Bi2W3O10(TeO3)2 [C2/c], neutral Te vacancy by r2SCAN+rVV10 -> net moment change per monovacancy (ΔM_vac) 2 μ_B
uranium zirconium carbide UZrC2 [I4_1/amd], neutral V(C) by r2SCAN -> net moment change per monovacancy (ΔM_vac) 0.78 μ_B
CCl2LaSc [P2_1/m], neutral V(Sc) by r2SCAN -> net moment change per monovacancy (ΔM_vac) 1 μ_B
KMg2O24Si8V4 [P2/m], neutral Va(O) by r2SCAN -> net moment change per monovacancy (ΔM_vac) 1.56 μ_B
sodium lanthanum hafnium oxide NaLaHf2O6 [Pmn2_1], neutral V(O) by r2SCAN -> net moment change per monovacancy (ΔM_vac) 0.00 μ_B
cobalt molybdenum nitride CoMoN2 [P6_3/mmc], neutral V(N) by r2SCAN -> net moment change per monovacancy (ΔM_vac) 0.91 μ_B